DFT results

NaCl-type strontium oxide, ion: O, by: vacancy, directions: 3 by r2SCAN (on a learned potential's structures, which DFT didn't relax again where its forces were small, with any size correction from that potential's own relaxations) => oxygen vacancy migration energy for three-dimensional diffusion 1.591 eV